First-principles data

[GGA-PBEsol] Al4 O10 Ti1 Zr1 in Amm2, No. 38: cell volume = 340.5 Å³, number of atoms in the cell = 32
[GGA-PBEsol] Ca1 O6 V2 in C2/m, No. 12: cell volume = 261.9 Å³, number of formula units Z = 2
[GFN1-xTB (tight binding)] Co3 Ni2 Ru1 Si4 in Pmm2, No. 25: cell volume = 128.8 Å³, number of atoms in the cell = 10
[r²SCAN] BaCdOPo in P63mc: cell volume = 237.4 Å³, number of formula units Z = 2, volume per atom = 29.68 Å³
[HSE] Hf3 O8 Zr1 in Cm, No. 8: cell volume (48 atoms) = 470.1 Å³, volume per atom = 9.794 Å³
[GGA-PBEsol] Co6 Ir1 in C2/m, No. 12: cell volume (Z = 2) = 153.9 Å³
[r2SCAN+rVV10] Cl2 Cr1 in P2₁/c, No. 14: cell volume = 127.5 Å³, number of formula units Z = 2
[GGA-PBEsol] PuSi in Pnma: cell volume = 167.4 Å³, number of formula units Z = 4, volume per atom = 20.92 Å³
[GGA-PBEsol] Ge1 Si1 Ta1 in I4mm, No. 107: cell volume = 90.90 Å³, number of atoms in the cell = 6
[PET-OMat-S (machine-learned potential)] Ge1 Ni1 Si1 Y1 in Cmcm, No. 63: cell volume (Z = 4) = 271.8 Å³
[r²SCAN] Sc4Ir3Hg2 in R-3m: cell volume (hexagonal axes, Z = 3) = 527.3 Å³
[r²SCAN] ThNiGe in P63/mmc: cell volume (6 atoms) = 120.1 Å³
[GGA-PBEsol] Ta2NbN3 in P-6m2: cell volume = 63.92 Å³, number of formula units Z = 1
[r²SCAN] Mo1 Ni1 in Pmma, No. 51: cell volume = 51.64 Å³, number of atoms in the cell = 4
[rev-vdW-DF2] Nb1 Re1 Se8 Sn2 in Cm, No. 8: cell volume = 567.7 Å³, number of formula units Z = 2, volume per atom = 23.65 Å³
[PET-OMat-S (machine-learned potential)] Ca2 O6 Pt1 Ti1 in C2/m, No. 12: cell volume (Z = 2) = 231.1 Å³